Calculated properties

TaCu₅ [P6₃22, no. 182]
functional: GGA-PBE
volume of the conventional unit cell (12 atoms): 156.1 Å³

MgY2GeO6 [R-3]
functional: r²SCAN
volume of the conventional unit cell (hexagonal axes): 328.0 Å³
number of atoms in the cell: 30

In₂Ga₂Te₃S₃ [Cm, no. 8]
functional: SevenNet-l3i5+D3(BJ) (machine-learned potential)
volume of the conventional unit cell (20 atoms): 532.9 Å³
volume per atom: 26.65 Å³

RbO3I [R3m]
functional: GGA-PBE
volume of the conventional unit cell (hexagonal axes): 297.8 Å³
number of atoms in the cell: 15

Hg2Mg3Se3Te2 [Cm]
functional: GGA-PBEsol
volume of the conventional unit cell: 594.9 Å³
number of formula units Z: 2

ordered AlP₀.₅As₀.₅ [Pmn2₁, no. 31]
functional: DFT-LDA
volume of the conventional unit cell: 169.6 Å³
number of atoms in the cell: 8
volume per atom: 21.20 Å³

D023 ZrAl3 [I4/mmm]
functional: r²SCAN
volume of the conventional unit cell: 275.7 Å³
number of atoms in the cell: 16

Mg₂TiGeO₆ [R3, no. 146]
functional: LAK
volume of the conventional unit cell (hexagonal axes, Z = 3): 304.0 Å³

TiZrO4 [P4/nbm]
functional: MACE-MPA-0 (machine-learned potential)
volume of the conventional unit cell: 131.3 Å³
number of formula units Z: 2
volume per atom: 10.94 Å³

WCrCoIr [Pmmm, no. 47]
functional: r²SCAN
volume of the conventional unit cell (Z = 1): 52.64 Å³

HfZrNiCo [F-43m, no. 216]
functional: GGA-PBEsol
volume of the conventional unit cell (Z = 4): 247.2 Å³

CrNi₅Sb [P4/mmm, no. 123]
functional: r²SCAN
volume of the conventional unit cell (7 atoms): 90.30 Å³

BaAuAs [P6₃/mmc, no. 194]
functional: HSEsol
volume of the conventional unit cell: 159.2 Å³
number of formula units Z: 2

CsKGeCl₆ [F-43m, no. 216]
functional: PET-OMat-S (machine-learned potential)
volume of the conventional unit cell (36 atoms): 1103 Å³
volume per atom: 30.65 Å³

Ca₄TaNbN₆ [C2, no. 5]
functional: vdW-DF3-opt1
volume of the conventional unit cell (24 atoms): 362.2 Å³
volume per atom: 15.09 Å³

ZnSnSe [P3m1]
functional: OFR2
volume of the conventional unit cell (Z = 1): 65.60 Å³
volume per atom: 21.87 Å³